DFT results

crystal; symmetry; functional; result
CaTa₃ON₅; Cmcm; hybrid DFT (HSE06); unit-cell volume (Z = 8) 977.6 Å³
nickel germanide (NiGe); I4/mmm; DFT (PBEsol); "volume of the unit cell 109.1 Å³; number of formula units Z 4; volume per atom 13.64 Å³"
intermetallic Mo₂RhAl; Pmmm; DFT (PBEsol); "conventional cell volume 58.10 Å³; number of formula units Z 1"
barium platinum germanide (BaPtGe); P2₁3; r2SCAN+rVV10; unit cell volume (Z = 4) 308.6 Å³
intermetallic MgZnIn; P6̄2m; DFT (PBEsol); "volume of the conventional unit cell 177.4 Å³; number of formula units Z 3"
LaCrTeO₆; P312; DFT (r2SCAN); volume of the unit cell (Z = 1) 120.6 Å³
intermetallic MnNi₄In; F4̄3m; DFT (r2SCAN); "cell volume V 305.3 Å³; number of atoms in the cell 24"
Hg₂₇S₂₆Cl; F4̄3m; HSEsol; "conventional cell volume 5473 Å³; number of atoms in the cell 216"
intermetallic CsMg₃CdBi₃; Pmm2; MACE-MPA-0 (machine-learned potential); "cell volume 278.6 Å³; number of formula units Z 1"
actinium gallium silicide (Ac₂GaSi); P2₁/m; DFT (r2SCAN); "conventional cell volume 239.6 Å³; number of formula units Z 2"
ScTlSe₂O₈; P3̄m1; MACE-MPA-0 (machine-learned potential); "unit cell volume (Z = 1) 225.0 Å³; volume per atom 18.75 Å³"
strontium tin oxide (SrSnO₃); C2/m; DFT (r2SCAN); conventional cell volume (Z = 4) 297.8 Å³